Calculated properties

1. PbTe (Cmcm): rVV10 volume of the conventional unit cell (Z = 4) 283.4 Å³
2. PdSn2 (I41/acd): r2SCANh volume of the conventional unit cell 1037 Å³, number of formula units Z 16
3. antiperovskite Fe$_{3}$GaN: r2SCAN meta-GGA volume of the conventional unit cell (Z = 1) 54.56 Å³
4. MgGa2Se4 (I-4): MS1 volume of the conventional unit cell 363.3 Å³, number of formula units Z 2, volume per atom 25.95 Å³
5. Ca$_{2}$PbO$_{4}$ (calcium plumbate) (Pbam): RPBE volume of the conventional unit cell 209.3 Å³, number of atoms in the cell 14
6. zircon-type YAsO4 (I41/amd): HSEsol volume of the conventional unit cell (24 atoms) 306.7 Å³, volume per atom 12.78 Å³
7. Ag4Al (R-3m): BEEF-vdW volume of the conventional unit cell (hexagonal axes, 15 atoms) 270.4 Å³
8. P4S10 (R-3): r2SCAN+D4 volume of the conventional unit cell (hexagonal axes, 84 atoms) 2246 Å³, volume per atom 26.74 Å³
9. PdPtGe (F$\bar{4}$3m): r2SCAN meta-GGA volume of the conventional unit cell (Z = 4) 197.9 Å³
10. Ti4Al (Imma): DFT (PBEsol) volume of the conventional unit cell (20 atoms) 322.4 Å³, volume per atom 16.12 Å³
11. Ag$_{3}$In$_{2}$ (P$\bar{3}$m1): r2SCAN meta-GGA volume of the conventional unit cell (Z = 1) 105.6 Å³
12. Ca$_{2}$AuCu (Amm2): PET-MAD-S 1.6 (machine-learned potential) volume of the conventional unit cell 195.5 Å³, number of formula units Z 2
13. V$_{6}$O$_{7}$ (R$\bar{3}$): r2SCAN meta-GGA volume of the conventional unit cell (hexagonal axes, Z = 3) 391.2 Å³
14. Ni$_{9}$Cu$_{3}$Ge$_{10}$Si$_{2}$ (Pm): r2SCAN+rVV10 volume of the conventional unit cell 324.0 Å³, number of formula units Z 1, volume per atom 13.50 Å³
15. W6Ag (R-3): r2SCAN+rVV10 volume of the conventional unit cell (hexagonal axes, Z = 3) 333.7 Å³
16. EuRh$_{2}$Si$_{2}$ (I4/mmm): r2SCAN meta-GGA volume of the conventional unit cell (10 atoms) 170.8 Å³
17. CuBiO$_{2}$ (Immm): r2SCAN+rVV10 volume of the conventional unit cell (16 atoms) 259.5 Å³
18. BaAuSb (I4$_{1}$md): r2SCAN+rVV10 volume of the conventional unit cell 368.6 Å³, number of formula units Z 4
19. Ru$_{3}$Rh (P$\bar{6}$m2): DFT (PBE) volume of the conventional unit cell (4 atoms) 55.54 Å³
20. CaBiSbB$_{2}$O$_{7}$ (R3): HSE06 hybrid DFT volume of the conventional unit cell (hexagonal axes, Z = 3) 454.6 Å³, volume per atom 12.63 Å³
21. FeOCl-type titanium nitride bromide: HSE06+D3 volume of the conventional unit cell 104.8 Å³, number of formula units Z 2
22. SnMo3O8 (P3m1): HSE06 hybrid DFT volume of the conventional unit cell (12 atoms) 133.8 Å³
23. Ba$_{3}$MgMo$_{2}$O$_{9}$ (C2): r2SCAN+U volume of the conventional unit cell 404.4 Å³, number of formula units Z 2, volume per atom 13.48 Å³
24. Ti3NbB4 (R-3m): r2SCAN meta-GGA volume of the conventional unit cell (hexagonal axes) 282.9 Å³, number of atoms in the cell 24
25. SrO (P42/mnm): DFT (PBEsol) volume of the conventional unit cell 176.6 Å³, number of formula units Z 4, volume per atom 22.08 Å³
26. Li$_{2}$MgZn$_{4}$TiS$_{8}$ (P$\bar{4}$): r2SCAN meta-GGA volume of the conventional unit cell (16 atoms) 327.0 Å³, volume per atom 20.44 Å³
27. Li2BeH4 (Fd-3m): r2SCAN+rVV10 volume of the conventional unit cell (Z = 8) 409.4 Å³
28. Cu2HfSe3 (C2/m): DFT (PBEsol) volume of the conventional unit cell 481.5 Å³, number of formula units Z 4, volume per atom 20.06 Å³
29. Ti$_{3}$C$_{2}$N (Immm): r2SCAN meta-GGA volume of the conventional unit cell (12 atoms) 119.3 Å³
30. ordered Ga$_{0.6}$Al$_{0.4}$As (Imm2): PET-OMat-S (machine-learned potential) volume of the conventional unit cell 474.0 Å³, number of atoms in the cell 20
31. MgAl$_{10}$O$_{16}$ (R3m): r2SCAN meta-GGA volume of the conventional unit cell (hexagonal axes, Z = 3) 752.5 Å³
32. La$_{4}$Cu$_{6}$MnS$_{10}$ (P$\bar{1}$): vdW-DF2 volume of the conventional unit cell (Z = 1) 456.3 Å³